DFT results

* As3C3Nb2Ta4 (C2/c): DFT-r2SCAN resistivity times mean free path along worst axis 15.5 ×10⁻¹⁶ Ω m²